Within r2SCAN+rVV10, Ir(001) on ThO2(110) (fluorite structure) (remark: this method failed a lab check: a work of adhesion's change between two substrates) is found to have a reversible work per unit area to separate the interface into two free surfaces of 1.66 J m⁻², an effective work of adhesion min(W_sep, 2γ_metal) of 1.66 J m⁻² and a wetting angle θ of 122 °.